{"compound": "rhombohedral Al2PAs", "space_group": "R3m", "method": "LDA", "remark": "without LO-TO splitting", "highest phonon wavenumber at q = 0 (without LO–TO splitting) [cm-1]": 449}
{"compound": "hexagonal NbC (niobium(IV) carbide)", "space_group": "P63/mmc", "method": "MACE-MPA-0 (machine-learned potential)", "remark": "without LO-TO splitting", "highest phonon wavenumber at q = 0 (without LO–TO splitting) [cm-1]": 506}
{"compound": "rock-salt TaC", "space_group": "Fm-3m", "method": "PBEsol", "remark": "without LO-TO splitting", "highest phonon wavenumber at q = 0 (without LO–TO splitting) [cm-1]": 566}
{"compound": "orthorhombic MoNbN2", "space_group": "Imm2", "method": "PET-MAD-S 1.6 (machine-learned potential)", "remark": "without LO-TO splitting", "highest phonon wavenumber at q = 0 (without LO–TO splitting) [cm-1]": 503}